First-principles data

formula	symmetry	functional	result
BaO12Pd6	C2/m, No. 12	r²SCAN	mean Ba Bader volume 25.3 Å³; mean Pd Bader volume 11.4 Å³; mean O Bader volume 11.6 Å³
Ca5Ge3O	I4/mcm, No. 140	r²SCAN	mean Ca Bader volume 15.2 Å³; mean Ge Bader volume 42.3 Å³; mean O Bader volume 17.0 Å³
AlNa4Sc3Te8	R-3m, No. 166	r2SCAN+rVV10	mean Na Bader volume 10.0 Å³; mean Sc Bader volume 11.8 Å³; mean Al Bader volume 8.3 Å³; mean Te Bader volume 45.7 Å³
Cs2NpO6Sr	Fm-3m, No. 225	r²SCAN	mean Cs Bader volume 30.9 Å³; mean Sr Bader volume 17.2 Å³; mean Np Bader volume 12.8 Å³; mean O Bader volume 15.5 Å³
HfZr5Zn4	P4/mmm	r²SCAN	mean Hf Bader volume 22.8 Å³; mean Zr Bader volume 18.1 Å³; mean Zn Bader volume 20.1 Å³
Cs2GaRbSb2	Ibam, No. 72	r2SCAN+rVV10	mean Cs Bader volume 44.4 Å³; mean Rb Bader volume 30.0 Å³; mean Ga Bader volume 20.5 Å³; mean Sb Bader volume 54.1 Å³
SeSn3Te3	P21/m, No. 11	r2SCAN+rVV10	mean Sn Bader volume 23.0 Å³; mean Te Bader volume 39.5 Å³; mean Se Bader volume 28.8 Å³
Se2Y3	P-3m1, No. 164	r2SCAN+rVV10	mean Y Bader volume 23.1 Å³; mean Se Bader volume 30.9 Å³
YPaS4	C2/m	r2SCAN+rVV10	mean Y Bader volume 14.7 Å³; mean Pa Bader volume 18.8 Å³; mean S Bader volume 32.0 Å³
Cu2GaOsSc4	R-3m, No. 166	r²SCAN	mean Sc Bader volume 11.1 Å³; mean Os Bader volume 28.9 Å³; mean Cu Bader volume 19.8 Å³; mean Ga Bader volume 25.5 Å³
NNiZr2	Cmcm, No. 63	r²SCAN	mean Zr Bader volume 13.4 Å³; mean Ni Bader volume 17.3 Å³; mean N Bader volume 13.4 Å³
Cl8Co2Rh	C2/m, No. 12	r2SCAN+U+rVV10	mean Co Bader volume 10.4 Å³; mean Rh Bader volume 12.6 Å³; mean Cl Bader volume 25.6 Å³